Computed values

## SrPd2F6 (C2/m)
r2SCAN+rVV10 results
cell volume: 281.0 Å³
number of formula units Z: 2

## RbTlBi2O4 (C2, #5)
DFT-PBE results
cell volume: 377.2 Å³
number of atoms in the cell: 16

## Sr3Pd4Sb4 (Immm)
DFT-r2SCAN results
cell volume: 562.8 Å³
number of formula units Z: 2

## MgCdCu2O4 (Cmmm)
PET-OMat-S (machine-learned potential) results
unit cell volume: 169.6 Å³
number of atoms in the cell: 16

## SrCa2Cu2ZnSi3 (Cmcm, #63)
DFT (LDA) results
conventional cell volume (Z = 4): 724.0 Å³

## Ge4Re3Te3 (Im-3m, #229)
r2SCAN+rVV10 results
unit cell volume: 760.0 Å³
number of formula units Z: 4

## Au7Sn (Fm-3m)
r2SCAN+SOC results
unit cell volume: 576.2 Å³
number of atoms in the cell: 32
volume per atom: 18.01 Å³

## pyrochlore Lu2Mn2O7
r2SCAN+U results
volume of the conventional unit cell: 944.2 Å³
number of atoms in the cell: 88

## KScPb2O6 (Amm2, #38)
SevenNet-l3i5 (machine-learned potential) results
volume of the conventional unit cell: 318.5 Å³
number of formula units Z: 2

## HgCdS2 (P3m1)
r2SCAN+rVV10 results
unit-cell volume: 101.3 Å³
number of formula units Z: 1

## Cs2AgAuTe2 (P-6m2)
PET-MAD-S 1.6 (machine-learned potential) results
unit cell volume: 222.8 Å³
number of formula units Z: 1
volume per atom: 37.14 Å³

## Sn3GeSi2N8 (Pm, #6)
MACE-MPA-0 (machine-learned potential) results
cell volume (14 atoms): 195.6 Å³

## Ac4SbSi2O8F (P21/m, #11)
DFT-r2SCAN results
unit-cell volume: 574.4 Å³
number of atoms in the cell: 32

## TiZrCN (P4/mmm, #123)
DFT-PBEsol results
volume of the conventional unit cell: 44.40 Å³
number of formula units Z: 1
volume per atom: 11.10 Å³

## Pt2Cu (P-3m1)
DFT-r2SCAN results
cell volume: 42.57 Å³
number of atoms in the cell: 3

## orthorhombic Ta3N5
DFT-PBEsol results
volume of the unit cell: 406.7 Å³
number of atoms in the cell: 32

## C6H14N2O10 (P-1, #2)
r2SCAN+D4 results
cell volume: 263.2 Å³
number of atoms in the cell: 32

## HgSO4 (Pmn21, #31)
vdW-DF-cx results
volume of the conventional unit cell (12 atoms): 154.3 Å³

## Zr5C2N3 (R-3m, #166)
DFT-PBE results
unit cell volume (hexagonal axes, Z = 3): 375.9 Å³
volume per atom: 12.53 Å³

## In3Ga3P3Sb2As (Cm, #8)
DFT-PBEsol results
unit cell volume: 620.1 Å³
number of formula units Z: 2

## Y2Pt2Cd (C2/m, #12)
DFT-HSE06 results
unit cell volume (Z = 2): 217.8 Å³

## B1 ScN
DFT-HSE06 results
unit cell volume: 90.44 Å³
number of atoms in the cell: 8

## Cd3HgO4 (Pm-3m, #221)
DFT (LDA) results
unit cell volume: 102.8 Å³
number of formula units Z: 1
volume per atom: 12.85 Å³

## W2Mo3S2Se8 (Cm, #8)
r2SCAN+D3(BJ)-ATM results
conventional cell volume: 609.6 Å³
number of formula units Z: 2